Computed values

When Ni2CuSn in Ama2, orthorhombic is calculated with PBEsol, the unit-cell volume (Z = 4) is 205.1 Å³.
We ran PBEsol on Bi4O4TeSe in Cmmm, orthorhombic and found that its unit cell volume (20 atoms) is 382.1 Å³.
When NiCuAl2 in Imm2 is calculated with PBE, the volume of the conventional unit cell is 105.0 Å³ and the number of atoms in the cell is 8.
When As2O3 in P-42_1c, tetragonal is calculated with PBEsol, the volume of the conventional unit cell (Z = 4) is 321.8 Å³.
We ran PBE on PbSi4C5 in I-4 and found that its cell volume V is 234.2 Å³ and its number of atoms in the cell is 20.
We ran r²SCAN+U on Cs2CoUO6 in Immm, orthorhombic and found that its volume of the unit cell (80 atoms) is 1654 Å³.
When LaZnPO in P6_3mc, hexagonal is calculated with r²SCAN, the volume of the unit cell (Z = 2) is 149.7 Å³.
We ran r²SCAN on MgV2B6 in R-3m, rhombohedral and found that its unit cell volume (hexagonal axes, Z = 3) is 219.5 Å³ and its volume per atom is 8.130 Å³.